With r2SCAN+rVV10, we obtain for FrGdZnPo3 in Cmcm, #63 a cell volume V (24 atoms) of 935.0 Å³ and a volume per atom of 38.96 Å³.